Computed values

Task: estimate the r2SCAN meta-GGA result for ZrCr5P3 in P2_1/m, no. 11.
Answer: imaginary part of the interband dielectric function at 0.5 eV 57, imaginary part of the interband dielectric function at 0.75 eV 46, imaginary part of the interband dielectric function at 1 eV 41, imaginary part of the interband dielectric function at 1.25 eV 35, imaginary part of the interband dielectric function at 1.5 eV 30 and imaginary part of the interband dielectric function at 2 eV 25

Q: What does r2SCAN+rVV10 give for Zn3BeTe4 in P-43m?
A: The hull distance is 12 meV atom⁻¹, the cohesive energy is 2.87 eV per atom, the ρ_calc is 5.58 g/cm³ and the heat of formation with spin-orbit effects included is -0.494 eV per atom.

Task: estimate the MACE-MPA-0 (machine-learned potential) result for LaNi4Zn in Cmmm, no. 65.
Answer: lowest ω_opt(Γ) (< 0 if imaginary) 82.37 cm⁻¹

Q: What does r2SCAN meta-GGA give for tricopper silicide in I4/mmm, no. 139?
A: The real part of the dielectric constant at a wavelength of 633 nm is -13 and the absorptive part ε_2 of the complex permittivity for 633 nm light is 14.